First-principles data

compound  space group  theory  result
Li₂CaPbF₈  I4̄  DFT-r2SCAN  unit-cell volume (24 atoms) 281.5 Å³
PtCuO₂  P2/m  SevenNet-0 (machine-learned potential)  conventional cell volume (Z = 2) 98.61 Å³
MnCoIn₂  P4/mmm  PET-OMat-S (machine-learned potential)  unit cell volume (4 atoms) 62.24 Å³
C14H4Te12  P-1  HSE06+D3  volume of the unit cell (Z = 1) 654.9 Å³